DFT results

Calculations on H at an interstitial site (H_i) in TiNaCsO3 (space group No. 63) (in the growth that favours it most) with r²SCAN with HSE06 band edges yield a formation energy with Fermi level at valence band top (charge +1) of -1.58 eV, a formation energy with Fermi level at valence band top (charge 0) of 2.32 eV and a formation energy with Fermi level at valence band top (charge -1) of 6.49 eV.

With r²SCAN with HSE06 band edges, we obtain for a native O interstitial (O_i) in Zn2La2O5 (space group No. 62) (in the growth that favours it most) (remark: further charges may be stable) a formation energy with Fermi level at valence band top (charge 0) of 2.01 eV, a formation energy with Fermi level at valence band top (charge -1) of 2.20 eV and a formation energy with Fermi level at valence band top (charge -2) of 2.41 eV.

With r²SCAN+rVV10 with HSE06 band edges, we obtain for As on the Sb site (AsSb) in Al4SbAs3 (space group No. 215) (in the growth that favours it most) (remark: Its formation energy is below zero at every Fermi level, so either the crystal takes up this defect in bulk, or a competing phase that would limit it isn't listed) a formation energy with Fermi level at valence band top (charge 0) of -0.25 eV.

With r²SCAN+rVV10 with HSE06 band edges, we obtain for N on Te's site in AgCuCdSiTe4 (space group I-4) (in the growth that favours it most) a formation energy with Fermi level at valence band top (charge 0) of 3.85 eV and a formation energy with Fermi level at valence band top (charge -1) of 3.89 eV.

Calculations on a Se vacancy defect (VSe) in Tc3Se4I (space group No. 14) (site 4e at 0.3 0.6 0.26, in the growth that favours it most) with r²SCAN+rVV10 with HSE06 band edges yield a formation energy with Fermi level at valence band top (charge +1) of 1.48 eV and a formation energy with Fermi level at valence band top (charge 0) of 1.77 eV.

Calculations on an Al-for-Ti substitution (AlTi) in LiNbO3-type TiZnO3 (space group No. 161) (in the growth that favours it most) with r²SCAN with HSE06 band edges (remark: further charges may be stable) yield a formation energy with Fermi level at valence band top (charge +1) of 1.56 eV, a formation energy with Fermi level at valence band top (charge 0) of 2.02 eV and a formation energy with Fermi level at valence band top (charge -1) of 2.65 eV.

Calculations on H at an interstitial site (H_i) in Sn3In4O12 (space group No. 1) (in the growth that favours it most) with r²SCAN with HSE06 band edges yield a formation energy with Fermi level at valence band top (charge +1) of -2.04 eV and a formation energy with Fermi level at valence band top (charge 0) of 0.69 eV.

Calculations on H at an interstitial site (H_i) in Nb2Se9 (space group No. 2) (in the growth that favours it most) with r²SCAN+rVV10 with HSE06 band edges yield a formation energy with Fermi level at valence band top (charge +1) of 1.30 eV, a formation energy with Fermi level at valence band top (charge 0) of 1.05 eV and a formation energy with Fermi level at valence band top (charge -1) of 1.64 eV.

With r²SCAN with HSE06 band edges, we obtain for a Cr-for-Al substitution (CrAl) in Al5Bi3O12 (space group No. 230) (site 24d at 0.38 0 0.25, in the growth that favours it most) (remark: further charges may be stable) a formation energy with Fermi level at valence band top (charge +3) of -3.06 eV, a formation energy with Fermi level at valence band top (charge +2) of -2.18 eV, a formation energy with Fermi level at valence band top (charge +1) of -0.99 eV, a formation energy with Fermi level at valence band top (charge 0) of 1.54 eV, a formation energy with Fermi level at valence band top (charge -1) of 4.47 eV and a formation energy with Fermi level at valence band top (charge -2) of 8.36 eV.

With r²SCAN+rVV10 with HSE06 band edges, we obtain for a N-for-Se substitution (NSe) in LaSe2 (space group No. 14) (site 4e at 0.5 0.68 0.38, in the growth that favours it most) a formation energy with Fermi level at valence band top (charge +1) of 4.13 eV, a formation energy with Fermi level at valence band top (charge 0) of 3.55 eV and a formation energy with Fermi level at valence band top (charge -1) of 3.56 eV.

With r²SCAN+rVV10 with HSE06 band edges, we obtain for H at an interstitial site (H_i) in Cd4Se3S (space group No. 31) (in the growth that favours it most) (remark: further charges may be stable) a formation energy with Fermi level at valence band top (charge +1) of 0.44 eV and a formation energy with Fermi level at valence band top (charge -1) of 3.75 eV.

With r²SCAN+rVV10 with HSE06 band edges, we obtain for a Nb-for-Sn substitution (NbSn) in 4H-SnS2 (space group No. 186) (in the growth that favours it most) a formation energy with Fermi level at valence band top (charge +1) of -0.30 eV, a formation energy with Fermi level at valence band top (charge 0) of 0.92 eV and a formation energy with Fermi level at valence band top (charge -1) of 2.98 eV.

With r²SCAN with HSE06 band edges, we obtain for a vanadium-for-Ca substitution in distorted antiperovskite Ca3AsN (site 4c at 0.01 0.25 0.04, in the growth that favours it most) a formation energy with Fermi level at valence band top (charge +1) of 0.63 eV, a formation energy with Fermi level at valence band top (charge 0) of 1.94 eV and a formation energy with Fermi level at valence band top (charge -1) of 3.98 eV.

With r²SCAN+rVV10 with HSE06 band edges, we obtain for an Ag vacancy defect (VAg) in C6H6AgNO3S (space group No. 14) (in equilibrium with the phases into which the crystal would decompose) (remark: further charges may be stable) a formation energy with Fermi level at valence band top (charge 0) of 0.31 eV and a formation energy with Fermi level at valence band top (charge -1) of 1.85 eV.

Calculations on H at an interstitial site (H_i) in wurtzite-derived BeSiN2 (in the growth that favours it most) with r²SCAN with HSE06 band edges yield a formation energy with Fermi level at valence band top (charge +1) of -0.80 eV and a formation energy with Fermi level at valence band top (charge -1) of 7.14 eV.

Calculations on a Zr-for-Sc substitution (ZrSc) in Sc2Se3 (space group No. 12) (site 4g at 0 0.33 0, in the growth that favours it most) with r²SCAN with HSE06 band edges yield a formation energy with Fermi level at valence band top (charge +1) of -1.08 eV and a formation energy with Fermi level at valence band top (charge 0) of 0.30 eV.